At the r²SCAN level, SrIn2O4 [Pnma] shows a density of 6.81 g cm⁻³, an energy relative to competing phases of -65 meV/atom and an atomization energy per atom of 4.81 eV per atom.

According to r²SCAN+rVV10, trigonal La2YSb3 [P-3m1] has a CIELAB lightness L* of 68, an a* (CIELAB colour) of 0.00, a CIELAB yellow-blue coordinate b* of 0.00 and a C* (CIELAB color) of 0.00.

According to GGA-PBEsol, Ti2Sn [P63/mmc] (-3% biaxial strain in the (0001) plane) has a lowest zone-centre optic mode frequency (negative when imaginary) of -35.35 cm^-1.

At the r²SCAN level, triclinic LiH2C5O4 [P-1] shows a wavenumber ν̃ of the most intense IR line of 2530 cm^-1, an integrated IR intensity (strongest peak) of 1870 km/mol, a total infrared intensity of 7204 km/mol and a highest polar LO phonon frequency of 3212 cm^-1.

According to r²SCAN, rhombohedral Sr2Au15Sb2 [R-3m] has an imaginary part of the dielectric constant due to interband transitions at 3 eV of 8.6 and an imaginary part of the dielectric constant due to interband transitions at 5 eV of 5.4.

At the HSEsol level, monoclinic CaSn3O7 [Cc] shows a calculated minimum direct band gap of 2.83 eV, a calculated Eg (with SOC) of 2.83 eV, a density of 6.44 g cm⁻³ and an energy relative to competing phases of 98 meV/atom.

At the r²SCAN level, hexagonal KInO2 [P63/mmc] ((11-20) in-plane biaxial strain of +2%) shows a lowest zone-centre optic mode frequency (negative when imaginary) of 48.79 cm^-1, an ε∞ (isotropic average) of 3.606 and an isotropically averaged refractive index n(λ → ∞) of 1.899.

At the AMSET without the carriers' screening of phonons (r²SCAN's bands fitted to HSE06's, with spin-orbit coupling) level, CsCu3O2 [P-3m1] (temperature: 300, bands: hse06, carriers: holes, doping: 19) shows a μh (AMSET, 300 K) of 4 cm²/(V s), a μh (AMSET, 300 K, second-best axis) of 5 cm²/(V s), a relative contribution of polar optical phonons to hole scattering in the pure crystal at 300 K of 99 %, an intrinsic hole–polar-phonon scattering rate at 300 K of 425.6 per ps, a hole drift mobility μ computed using AMSET at a carrier density of 10¹⁹ cm⁻³ and 300 K of 3 cm²/(V s) and an electrical conductivity σ computed with AMSET for 10¹⁹ cm⁻³ hole doping at 300 K of 5 S/cm.

At the r²SCAN+U level, NiGeSbO6 [P-31c] (remark: without LO-TO splitting) shows a highest-frequency Γ mode without LO–TO splitting of 727 cm^-1.

According to r²SCAN, Hf4C3 [R-3m] has a CIELAB lightness L* of 72, an a* (CIELAB colour) of 1, a CIELAB yellow-blue coordinate b* of 0.00 and a C* (CIELAB color) of 1.

At the r²SCAN level, tetragonal SrPt3As [I4mm] shows an occupation n_5d per Pt atom of 9.0, a barycentre of the filled part of the Pt 5d band referenced to the Fermi energy of -3.41 eV, an occupation n_4s per As atom of 1.6, a barycentre of the filled part of the As 4s band referenced to the Fermi energy of -12.48 eV, an occupation n_4p per As atom of 3.6 and a barycentre of the filled part of the As 4p band referenced to the Fermi energy of -5.15 eV.

According to r²SCAN, cubic K2NaTlF6 [Fm-3m] has an elastic stiffness C11 of 90.7 GPa, an elastic stiffness C12 of 20.1 GPa and an elastic stiffness C44 of 14.8 GPa.